Calculated properties

- strontium gallium niobium oxide (Sr2GaNbO6) (C2/m, #12): r2SCAN energy above the convex hull 0.0 meV atom⁻¹, atomization energy per atom 5.97 eV per atom, density 5.87 g/cc
- Sr2Ga2O5 (C2/m): HSE06+BSE 589 nm refractive index with excitonic contributions included 1.996
- intermetallic Zr2GaAl2 (Fdd2, #43): r2SCAN shear modulus G 77.6 GPa, elastic modulus 190 GPa, Poisson's ratio 0.23, density 5.53 g/cc, K 116 GPa, universal elastic anisotropy index 0.11
- calcium aluminum phosphide (Ca5Al2P6) (Pbam, #55), vacant P site, 4h position, fractional coordinates 0.01, 0.41, 0.5, optimal growth conditions for forming this defect: r2SCAN with HSE06 band edges (remark: further charges may be stable) formation energy at the VBM for charge state +1 0.60 eV, formation energy at the VBM for charge state 0 1.26 eV, formation energy at the VBM for charge state -1 2.28 eV
- ZrNiPd2 (P4/mmm): r2SCAN mean Bader effective charge Q_B of Zr 1.74 e, mean Bader effective charge Q_B of Ni -0.32 e, mean Bader effective charge Q_B of Pd -0.71 e
- Ca2PdNbO6 (P21/m), at 600 K: r2SCAN 3rd-order/2nd-order force ratio in percent for thermal displacements with classical statistics 23, four-phonon percentage of the total scattering rate of heat-carrying phonons 15, 100 × κ_C/(κ_P + κ_C) 29
- TaNbSi2As2 (P4mm), (100) surface, ending in half a plane of TaSiAs over NbSiAs: r2SCAN shift of the outer Ta atoms toward the vacuum, relative to the slab midplane -0.27 Å, shift of the outer Si atoms toward the vacuum, relative to the slab midplane -0.04 Å, shift of the outer As atoms toward the vacuum, relative to the slab midplane -0.08 Å
- calcium manganese phosphide (CaMn4P2) (Cmmm, #65): r2SCAN (remark: metallic, and in good metals electrons carry most of the heat) K/G 2.24, P-wave velocity V_P 4.83 km/s, transverse elastic wave velocity v_t 2.56 km/s, v_m 2.86 km/s, Θ_D 336 K, minimum lattice thermal conductivity 0.86 W/mK
- Fe3B7O13Cl (R3c): r2SCAN+U shifted to the HSE06 gap direct absorption onset at α = 1 μm⁻¹ 4.22 eV, calculated onset–gap separation (E_onset − E_gap) 0.09 eV, direct absorption onset at α = 10 μm⁻¹ 6.33 eV, α at 589 nm (direct transitions only) 0.00 per μm, ideal solar conversion efficiency of a 0.5 micron thick PV cell without phonon-assisted absorption 0.0 %
- tantalum niobium phosphide (TaNb3P4) (Cm, #8), Zr at the Ta position (site 2 of 2), sublattice concentration 1/4: PET-MAD-S 1.6 (machine-learned potential) energy of substitution -0.84 eV
- a-Al2O3 with a Nb3Si overlayer: r2SCAN (remark: a learned potential made the glass) separated-electrode WF 3.748 eV, unrelaxed work of separation 1.813 J/m2
- Re3Cs3S4I4 (Fm-3m, #225): r2SCAN+rVV10 high-frequency edge of the phonon DOS 422 cm^-1, mean vibrational frequency 159 cm^-1, Debye temperature θ_D from the average phonon frequency 305 K, widest phononic band gap 82 cm^-1, energy of zero-point lattice vibrations 29.5 meV atom⁻¹, isochoric specific heat capacity (298 K) 0.204 J/g·K
- BiSc2AlTe5 (P21/m): r2SCAN+rVV10 calculated E_gap 0.67 eV
- Ca2Au6Sn3 (P-62m): r2SCAN imaginary part of the interband dielectric function at 0.5 eV 59, imaginary part of the interband dielectric function at 0.75 eV 52, imaginary part of the interband dielectric function at 1 eV 50, imaginary part of the interband dielectric function at 1.25 eV 32, imaginary part of the interband dielectric function at 1.5 eV 30, imaginary part of the interband dielectric function at 2 eV 17
- ZrRuRhGa (F-43m), (110) surface, 8.8 Å film: SCAN+rVV10 DOS near E_F (about ±0.2 eV) 0.462 states/eV per atom
- AgNiF3 (R-3c): r2SCAN+U minimum nickel–fluorine bond distance d_min 2.01 Å, minimum silver–fluorine bond distance d_min 2.40 Å
- lead aluminum sulfide (PbAl2S4) (Cccm, #66): r2SCAN Frohlich constant for electrons 3.61, electron polaron stabilization energy 78 meV, mean longitudinal optical phonon energy 20 meV
- TaRh5Ga4 (P4/mmm): r2SCAN average volume of tantalum atoms by Bader partitioning 14.2 Å^3, average volume of rhodium atoms by Bader partitioning 16.5 Å^3, average volume of gallium atoms by Bader partitioning 10.7 Å^3
- Ag2Au4In (Cm): PBEsol volume 17.4 Å³/atom
- intermetallic Ni4Zn (I4/m, #87): r2SCAN relative change in magnetic moment per unit volumetric strain, (dM/M)/(dV/V) 1.39, K 195 GPa
- LaScPd6 (P4/mmm): r2SCAN bulk modulus B_0 135 GPa
- intermetallic Rh5Ir (P4/mmm, #123): r2SCAN PDOS(E_F) of rhodium 4d orbitals per eV per atom of Rh 1.16, PDOS(E_F) of iridium 5d orbitals per eV per atom of Ir 0.97
- samarium ruthenium germanide (SmRuGe) (Pnma, #62): r2SCAN plasma energy 2.74 eV, Fermi velocity v_F (rms) 2.87 ×10⁵ m/s, ρλ 20.4 ×10⁻¹⁶ Ω m², ω_p,min 1.88 eV, maximum Drude plasma frequency 3.17 eV, resistivity–mean free path product along the best axis 16.3 ×10⁻¹⁶ Ω m²
- MgPt2Au (I4/mmm): r2SCAN volume 16.0 Å³/atom
- vanadium(IV) oxide (Pbca, #61): r2SCAN+U effective density of states in the valence band at room temperature 6.1e+19 per cm³, energy separation to the next valence band of the same spin 0.03 eV, absolute VBM↑–VBM↓ separation 1.74 eV
- calcium zinc nitride (Ca2ZnN2) (I4/mmm, #139): r2SCAN average vibrational frequency of the calcium atoms 215 cm^-1, average vibrational frequency of the zinc atoms 186 cm^-1, average vibrational frequency of the nitrogen atoms 425 cm^-1
- GGG garnet: r2SCAN 4p-projected electron count per Ga site in the occupied bands 0.8, occupied Ga 4p band center relative to the valence band maximum -3.00 eV, 2p-projected electron count per O site in the occupied bands 4.9, occupied O 2p band center relative to the valence band maximum -1.79 eV
- lanthanum yttrium iridium arsenide (LaYIr2As2) (Pmm2, #25), 2/2 superlattice: MS0 E_f -1.02 eV per atom
- Al3AsSe3 (Cm): r2SCAN+rVV10 and r2SCAN (remark: signs depend on the cell's orientation) piezoelectric coefficient d31 0.6 pC/N, piezoelectric coefficient d32 0.6 pC/N, piezoelectric coefficient d33 -0.2 pC/N, piezoelectric coefficient d35 -2.5 pC/N
- P-3m1 lanthanum oxysulfide (0001) with a P-3m1 magnesium chloride (0001) overlayer: r2SCAN+rVV10 interfacial work of separation 0.239 J/m2, shortest interatomic distance across the interface 3.21 Å, interface dipole -0.0891 eV
- Sc2TlIO8 (Cmmm, #65): r2SCAN+SOC valence-band spin splitting 0.00 meV, coefficient α of the SOC-induced valence-band spin splitting 0.00 eV Å, CB spin splitting 0.00 meV, spin-splitting strength α in the conduction band 0.00 eV Å
- IrZnGa (P-62m): HSE06 DOS near E_F (about ±0.2 eV) 0.307 states/eV per atom